DFT results

1. TlMgMnCl₆ (P3̄, #147): hybrid DFT (HSE06) computed direct band gap 1.76 eV, computed band gap with SOC 1.57 eV
2. Mg2AlCr3S8 (R-3m): DFT (r2SCAN) (remark: without scattering by spins) κL along a at room temperature (BTE, r2SCAN) 18.68 W/(m·K), b-axis κl at room temperature obtained by solving the BTE with the r²SCAN functional 18.68 W/(m·K), lattice contribution to the c-axis thermal conductivity at room temperature from Boltzmann transport theory at the r2SCAN level 16.89 W/(m·K), lattice contribution to the thermal conductivity at room temperature (directional average, single isotope per element, r2SCAN + BTE) 18.37 W/(m·K), LTC in the direction of easiest heat flow at room temperature from the phonon Boltzmann equation at the r2SCAN level 18.68 W/(m·K)
3. K₂LiZnBr₅ (Cmc2₁, #36): r2SCAN+rVV10 hole mass along the a-axis 0.76 m_e, mh* (∥ c) 21 m_e
4. BaCa₂WN₄ (Pbca, #61): DFT (r2SCAN) E_hull 0.0 meV/atom, cohesive energy 5.41 eV/atom, volumetric mass density 5.44 g/cm³, formation energy with SOC -1.243 eV/atom
5. HfZr₂Ni₄Bi₂Sb₂ (I4̄2m, #121): DFT (r2SCAN) upper limit of the phonon spectrum 243 cm^-1, highest zone-centre LO frequency 243 cm^-1, average phonon frequency ⟨ω⟩ 159 cm^-1, Debye temperature θD from the average phonon frequency 304 K, maximum phonon gap 0 cm^-1, zero-point energy (ZPE) 29.5 meV/atom
6. Ba₂In₃Bi₅ (Ibam, #72): r2SCAN+rVV10 Ba 5d partial density of states at the Fermi level per eV per Ba atom 0.24, In 5s partial density of states at the Fermi level per eV per In atom 0.11, In 5p partial density of states at the Fermi level per eV per In atom 0.18, Bi 6s partial density of states at the Fermi level per eV per Bi atom 0.037, Bi 6p partial density of states at the Fermi level per eV per Bi atom 0.33
7. Cs₂MnRhH₆ (P3̄m1, #164): DFT (r2SCAN) 1s orbital population per H atom (occupied states) 1.3, occupied H 1s band center relative to the Fermi level -5.62 eV
8. bilayer with MgPSe₃ on top of BiOI: r2SCAN+rVV10 with HSE06 band edges (remark: this method failed a lab check: barrier for holes) valence band offset (BiOI relative to MgPSe₃) -0.197 eV
9. La₃TcO₆(BO₃) (P6₃, #173): DFT (r2SCAN) m*_DOS (electrons) 10 m_e, NC (300 K) 8e+20 cm⁻³, CB1–CB2 separation within the CBM spin channel 0.00 eV, effective mass of a hole (m*h) 35 m_e, hole density-of-states effective mass 11 m_e, effective density of states in the valence band at room temperature 9.8e+20 cm⁻³
10. YAg₈In₃ (P3m1, #156): DFT (r2SCAN) imaginary part of the interband dielectric function at 3 eV 6.1, imaginary part of the interband dielectric function at 5 eV 3.7
11. ZnV₃O₇ (Pnma, #62): r2SCAN+U E_hull 40 meV/atom, volumetric mass density 4.09 g/cm³
12. NaF, Va_{F} migration, rock-salt, +1 charge state: RPA+ on HSE06's orbitals migration energy for a nearest-neighbour jump of 3.25 Å 0.86 eV